Calculated properties

At the DFT (r2SCAN) level, tetragonal ZnCo₂Ti₂ [P4/mbm] shows a B_0 of 142 GPa. At the r2SCAN+U level, monoclinic Ce₃CCl₅ [C2/c] shows an electron effective mass along b of 27 mₑ. According to DFT (PBEsol), tetragonal BiBaSe₂F [P4/nmm] (uniaxial [110] strain of +1.5%, laterally clamped) has a strain energy E_s of 1.802 meV per atom and an applied uniaxial stress (σ > 0 for tension) of 1.504 GPa. At the DFT (r2SCAN) level, monoclinic AlPr₂Ge₆ [C2/m] shows a plasma frequency ω_p of 3.02 eV, a square root of the mean-square Fermi velocity of 5.66 ×10⁵ m/s, a ρ·λ of 33.9 ×10⁻¹⁶ Ω m², a minimum plasma energy ħω_p of 1.99 eV, a largest principal plasma frequency of 3.60 eV and an electrical resistivity times electron mean free path (ρ·λ) for transport along the best axis of 24.7 ×10⁻¹⁶ Ω m².